DFT results

| crystal | symmetry | functional | net magnetic moment [μB/atom] |
|---|---|---|---|
| BaCa$_{6}$ | C2/m | DFT-r2SCAN | 0.00 |
| covellite CuS | - | MS2 | 0.00 |